First-principles data

With r2SCAN+SOC, we obtain for Sn3Pb3Si2 (space group P3m1) a DOS within ~0.2 eV of EF of 0.197 states/eV per atom.
Calculations on Co2N (space group Pnnm, No. 58) with r2SCAN meta-GGA yield a stiffness matrix element C44 of 109 GPa, a stiffness matrix element C55 of 115 GPa and a stiffness matrix element C66 of 123 GPa.
Calculations on Fm-3m RbCl(100) on P212121 GeF2(011) with r2SCAN+rVV10 yield an ideal work of separation of 0.312 J m⁻², a minimum distance across the interface d_min of 2.69 Å and an interface dipole (ID) of -0.772 eV.
With PBEsol+DMFT, we obtain for Mn3PtAs (space group P-4m2, No. 115) a largest local d moment surviving at long times in the paramagnet of 3.605 Bohr magnetons and a largest unscreened (instantaneous) d-shell local moment of 3.761 Bohr magnetons.
With HSE06 hybrid DFT, we obtain for Na2Mn2Cl3F3 (space group R32) a largest sphere-integrated Mn moment magnitude of 4.27 Bohr magnetons.
With r2SCAN meta-GGA, we obtain for Ce5CmN6 (space group C2/m) a density of states at the Fermi energy of 0.89 per eV per atom.
Calculations on CdIn2I2Br2 (space group C2/m) with r2SCAN+rVV10 yield a m*e (∥ layers) of 0.58 m_e, a me* (DOS) of 1.3 m_e, an effective density of states in the conduction band at 300 K of 3.7e+19 per cm³, an energy distance from the lowest conduction band to the next of 1.02 eV, an effective mass of holes of 1.1 m_e and an in-plane hole effective mass of 1.1 m_e.
With HSE06 with spin–orbit coupling, we obtain for electron carriers in cubic Hf3N4 (space group I-43d, No. 220) a S (900 K, doping 1e+18 cm⁻³) of -576 μV/K, a S (900 K, doping 1e+19 cm⁻³) of -379 μV/K, a S (900 K, doping 1e+20 cm⁻³) of -192 μV/K and a S (900 K, doping 1e+21 cm⁻³) of -62 μV/K.